Computed values

According to r2SCAN, LaCoP2 (P4/nmm) has an energy above hull (E_hull) of 132 meV atom⁻¹, an energy of cohesion of 4.89 eV/atom, a density of states at the Fermi energy of 0.39 per eV per atom, a γ_bare of 3.72 mJ/(mol K²) and a mass per unit volume of 5.95 g/cm³.
At the r2SCAN level, Co2Pt2Rh5 (C2/m) shows an energy above hull (E_hull) of 37 meV atom⁻¹, an energy of cohesion of 5.36 eV/atom, a density of states at the Fermi energy of 1.01 per eV per atom, a γ_bare of 21.42 mJ/(mol K²), a mass per unit volume of 13.78 g/cm³ and a formation energy per atom including spin-orbit coupling of -0.023 eV/atom.
At the r2SCAN level, UPt2Ge2 (P4/nmm) shows an energy above hull (E_hull) of 12 meV atom⁻¹, an energy of cohesion of 5.67 eV/atom, a density of states at the Fermi energy of 0.45 per eV per atom, a γ_bare of 5.35 mJ/(mol K²), a mass per unit volume of 13.68 g/cm³ and a formation energy per atom including spin-orbit coupling of -0.726 eV/atom. Experimentally, it has a Sommerfeld coefficient of 14 mJ/(mol K²) (CaBe2Ge2 type, low-temperature C/T, below 2 K or extrapolated to 0 K).
At the r2SCAN level, Ga2Ir3La5 (I2_13) shows an energy above hull (E_hull) of 0.0 meV atom⁻¹, an energy of cohesion of 5.47 eV/atom, a density of states at the Fermi energy of 1.12 per eV per atom, a γ_bare of 26.3 mJ/(mol K²), a mass per unit volume of 9.44 g/cm³ and a formation energy per atom including spin-orbit coupling of -0.783 eV/atom.